Simulation summary

Pt$_2$Si(101) grown on Bi$_2$O$_2$Te(101) by r2SCAN+rVV10 (remark: this method failed a lab check: work of separation) => work of separation 1.21 J/m²
LuRh$_2$(111) grown on Co$_2$Al$_9$(001) by r2SCAN+rVV10 => work of separation 4.45 J/m², shortest distance across 2.35 Å, contact potential 1.09 eV
I41/amd ScVO4(101) on F-43m GaAs(110) by r2SCAN+rVV10 => work of separation 0.420 J/m², shortest distance across 2.05 Å, interface dipole -0.913 eV
Fe(110) grown on MgF$_2$(100) by r2SCAN+rVV10 (remark: this method failed a lab check: work of separation) => work of separation 0.605 J/m²